layered perovskite strontium pyroniobate (Cmc21, No. 36) by B3LYP -> static relative permittivity 63.5; vs measured: static permittivity = 42 (at 100 kHz)
AuCaO2 (C2/m, No. 12) by r2SCAN -> static relative permittivity 16.1
Cu2CaF6 (C2/m, No. 12) by r2SCAN and HSE06 -> static relative permittivity 7.5
BaZn2O3 (Immm) by r2SCAN -> static relative permittivity 24.4
barium zirconium oxide (Imma, No. 74) by r2SCAN -> static relative permittivity 53.3; vs measured: BaZrO3 (perovskite, Pm-3m): static permittivity = 43 (298 K)
KTlO2 (R-3m) by r2SCAN -> static relative permittivity 12.7
RuSnCrO6 (P42nm, No. 102) by PBEsol+U -> static relative permittivity 21.2
Li3NbS3Te (R3m), -2% biaxial strain in the (0001) plane by PBEsol -> static relative permittivity 4.6
MgBaPH (P63mc, No. 186), -2% biaxial strain in the (0001) plane by r2SCAN -> static relative permittivity 11.9
disodium tin trioxide (C2/c, No. 15) by r2SCAN -> static relative permittivity 6.1
AgTaO(SeO3)2 (Cmcm) by r2SCAN and r2SCAN+rVV10 -> static relative permittivity 25.1
beta-thorium(IV) silicate by r2SCAN -> static relative permittivity 17.5
VSnInF6 (P1, No. 1) by r2SCAN+U+rVV10 and HSE06 -> static relative permittivity 17.9
SrTeSe2 (Pm, No. 6) by r2SCAN and r2SCAN+rVV10 -> static relative permittivity 28.2
K3SbTe3 (P213, No. 198) by r2SCAN and r2SCAN+rVV10 -> static relative permittivity 8.0
La2YScS6 (P21/c) by r2SCAN -> static relative permittivity 20.5
Li2SiS3 (Cmc21, No. 36) by r2SCAN+D3(BJ) -> static relative permittivity 6.5
NaErGeO4 (Pnma) by r2SCAN -> static relative permittivity 8.3
Bi2MgCaRb2 (P-4m2, No. 115) by r2SCAN (remark: doubtful) -> static relative permittivity 11.8
β-PtO2 (Pnnm) by r2SCAN -> static relative permittivity 15.1
TiAg2BaF8 (P2/m, No. 10), at 4 GPa by r2SCAN -> static relative permittivity 8.9
wurtzite gallium monophosphide, +1.5% biaxial strain in the (10-10) plane by r2SCAN -> static relative permittivity 11.4; vs measured: unstrained GaP (F-43m): static permittivity = 11 (298 K)
Y4Ca2SO7 (R3m, No. 160) by r2SCAN+D3(BJ)-ATM -> static relative permittivity 14.5
liberite (lithium beryllium silicate) by r2SCAN -> static relative permittivity 6.1